Simulation summary

* cubic HfO2(110)/monoclinic TaON(100) heterointerface: r2SCAN+rVV10 with HSE06 band edges VBO (film − the substrate) 0.111 eV, CBO (film − the substrate) 2.47 eV
* Tl2ZrAs2O8 (P-3, no. 147): r2SCAN meta-GGA hydrostatic bulk modulus 38.4 GPa
* Y4Mg3Tl (R-3m), (01-12) surface: r2SCAN meta-GGA work function 3.13 eV
* Fe2ThGe2 (I4/mmm, no. 139): r2SCAN meta-GGA Fe–Ge nearest-neighbor distance 2.43 Å, Th–Ge nearest-neighbor distance 3.19 Å